Computed values

Formula & Space group & Theory & Result \\
\hline
SrTaNO$_2$ & P4mm & WC & unit cell volume (5 atoms) 66.62 Å³ \\
U4SbPN4 & Cmmm & SevenNet-l3i5 (machine-learned potential) & unit cell volume 349.4 Å³; number of formula units Z 2 \\
CdZn3Se4 & R3m & Stillinger-Weber (force field) & unit cell volume (hexagonal axes) 574.0 Å³; number of formula units Z 3 \\
HfZrZnN & C2/m & LDA & unit cell volume 237.7 Å³; number of formula units Z 4; volume per atom 14.85 Å³ \\
nickel monotelluride (NiTe) & F$\bar{4}$3m & r²SCAN+rVV10 & unit cell volume (8 atoms) 179.7 Å³ \\
GeSi$_3$ & Pmmn & PET-OMAD-S (machine-learned potential) & unit cell volume 164.8 Å³; number of formula units Z 2; volume per atom 20.60 Å³ \\
TaNi2 & I4/mmm & PBEsol & unit cell volume 76.63 Å³; number of formula units Z 2 \\
TiNb$_2$C$_2$ & Fddd & r2SCAN & unit cell volume (Z = 16) 1023 Å³; volume per atom 12.79 Å³ \\
Cd$_2$SeS & P4/mmm & r²SCAN+D4 & unit cell volume 85.97 Å³; number of formula units Z 1 \\
La$_2$Ge$_2$NH & Amm2 & r2SCAN & unit cell volume (Z = 2) 246.1 Å³ \\
stannite copper zinc tin selenide & - & vdW-DF-cx & unit cell volume 368.2 Å³; number of atoms in the cell 16 \\
Sr$_2$YAsO$_6$ & R$\bar{3}$ & r2SCAN & unit cell volume (hexagonal axes) 387.9 Å³; number of formula units Z 3 \\
copper (Cu) & - & PBE & unit cell volume 48.32 Å³; number of atoms in the cell 4 \\
silver monobromide (AgBr) & P6$_3$/mmc & r2SCAN & unit cell volume 97.08 Å³; number of formula units Z 2 \\
AgMnZrS$_4$ & Imma & r2SCAN & unit cell volume 589.4 Å³; number of atoms in the cell 28 \\
molybdenum monophosphide (MoP) & P6$_3$/mmc & r2SCAN & unit cell volume 115.5 Å³; number of formula units Z 4 \\